DFT results

Compound & Space group & Theory & Result \\
\hline
Ba3ZnTa2O9 & P-3m1 & r²SCAN & unit cell volume (15 atoms) 206.1 Å³; volume per atom 13.74 Å³ \\
cubic Lu2TiAlO6 & Fm-3m & PBEsol & unit cell volume 420.1 Å³; number of formula units Z 4 \\
NaIn3 & I4/mmm & HSE06 & unit cell volume 207.0 Å³; number of atoms in the cell 8; volume per atom 25.88 Å³ \\
intermetallic Sc$_3$Ni$_2$Hg & P4/mmm, #123 & PBEsol & unit cell volume (6 atoms) 102.3 Å³ \\
CuSbS3 & P21/c & r²SCAN+rVV10 & unit cell volume (Z = 4) 460.0 Å³ \\
rubidium lithium platinum fluoride (RbLiPtF$_6$) & P312, #149 & SevenNet-0 (machine-learned potential) & unit cell volume 153.5 Å³; number of formula units Z 1; volume per atom 17.06 Å³ \\
intermetallic PdCo$_2$ & C2/c, #15 & EAM (force field) & unit cell volume 151.0 Å³; number of atoms in the cell 12; volume per atom 12.58 Å³ \\
SbP$_2$ & P2$_1$/m, #11 & LDA & unit cell volume (6 atoms) 120.0 Å³ \\
Ag$_2$BeGeSe$_4$ & I-4, #82 & r²SCAN+rVV10 & unit cell volume 362.3 Å³; number of formula units Z 2 \\
strontium nickel zinc phosphide (SrNi$_4$ZnP$_3$) & Cmcm, #63 & r²SCAN & unit cell volume (36 atoms) 507.6 Å³; volume per atom 14.10 Å³ \\
ruthenium cobalt nickel silicide (RuCo$_2$Ni$_2$Si$_{10}$) & R-3m, #166 & PBEsol & unit cell volume (hexagonal axes, Z = 3) 588.9 Å³; volume per atom 13.09 Å³ \\
vanadium iridium gallium telluride (V$_3$IrGaTe$_8$) & R3m, #160 & PBEsol & unit cell volume (hexagonal axes, Z = 3) 924.7 Å³ \\